First-principles data

- RbAl(SO4)2 in C2/m: DFT (r2SCAN) Rb 4p orbital occupancy per atom 6.0, occupied Rb 4p band centre relative to the VBM -7.92 eV, Al 3p orbital occupancy per atom 0.8, occupied Al 3p band centre relative to the VBM -7.06 eV, S 3p orbital occupancy per atom 1.2, occupied S 3p band centre relative to the VBM -6.42 eV
- tetragonal Sc₂HfGa₉ in P4/mmm: DFT (r2SCAN) Ga 4p orbital occupancy per atom 2.1, occupied Ga 4p band centre relative to EF -4.05 eV